Simulation summary

intermetallic MgAu₆Zn₁₂ (R-3, rhombohedral)
functional: r2SCAN
interband part of Im ε(ω) at a photon energy of 3 eV: 12
interband part of Im ε(ω) at a photon energy of 5 eV: 3.3

rubidium silver beryllium bromide RbAgBeBr₄ (P2₁/m, monoclinic)
functional: r2SCAN with spin–orbit coupling
spin splitting of the valence band: 0.00 meV
α (VB spin splitting): 0.00 eV Å
conduction-band spin splitting: 0.00 meV
linear spin-splitting coefficient of the conduction band: 0.00 eV Å